DFT results

Compound; Space group; Method; Result
GdNiSi; Pnma; PBE; volume of the unit cell (12 atoms) 209.6 Å³
aluminum orthoniobate; Cmmm, no. 65; PET-OMat-S (machine-learned potential); volume of the unit cell (12 atoms) 128.6 Å³
Nb2Pd2SiGe; Pmn21, no. 31; PBEsol; "volume of the unit cell 182.2 Å³; number of atoms in the cell 12"
CSn5; P3m1; RPBE; volume of the unit cell (Z = 1) 187.0 Å³
TiGe; Pnma, no. 62; PBEsol; "volume of the unit cell (Z = 4) 124.9 Å³; volume per atom 15.61 Å³"
sodium manganese(III) oxide; Cmc21, no. 36; PBEsol; volume of the unit cell (Z = 4) 172.6 Å³
Cs2I3BrF2; I4mm; r2SCAN; "volume of the unit cell 607.6 Å³; number of formula units Z 2"
BaSeF; C2/m; r2SCAN; "volume of the unit cell 609.4 Å³; number of formula units Z 8"
RbNaAuSb; Ama2, no. 40; PET-OMAD-S (machine-learned potential); volume of the unit cell (16 atoms) 500.2 Å³
Pb2NiZn7O10; P3m1, no. 156; PBE+U; volume of the unit cell (20 atoms) 277.2 Å³
FeScTaO5; P4/nmm, no. 129; r2SCAN+U; volume of the unit cell (Z = 2) 255.4 Å³
SrMgAgSn2; I-4m2, no. 119; SevenNet-l3i5 (machine-learned potential); "volume of the unit cell 272.4 Å³; number of atoms in the cell 10; volume per atom 27.24 Å³"